Calculated properties

BaGeSi<sub>3</sub>O<sub>9</sub> (space group P-6c2, No. 188), Si<sub>Ge</sub> center; r2SCAN with HSE06 band edges; ZPL (e⁻ capture at q = +1) 5.12 eV; E<sub>rel</sub> (e⁻ capture at q = +1) 1.29 eV; avg. phonon energy (e⁻ capture at q = +1) 87 meV; Huang–Rhys factor (lower bound) for electron capture in the +1 charge state 14.8; classical barrier for nonradiative electron capture in the +1 charge state 2.86 eV; E<sub>em</sub> (radiative e⁻ capture, initial charge +1) 3.84 eV
AlGaO<sub>3</sub> (space group Cc, No. 9); r2SCAN; electronic part of the relative permittivity (ε<sub>el</sub>) 2.69; frequency of the softest optical mode at the Brillouin-zone center 135 cm-1; maximum phonon frequency ω<sub>max</sub> at Γ (with NAC) 1067 cm-1
SnNpBa<sub>2</sub>S<sub>6</sub> (space group P2<sub>1</sub>/c, No. 14); r2SCAN+rVV10; calculated band gap E<sub>g</sub> 0.85 eV
Rb<sub>2</sub>RhC<sub>2</sub>O<sub>6</sub> (space group C2/m, No. 12); HSE06; largest unsigned sphere-projected magnetic moment among rhodium sites 0.64 μ_B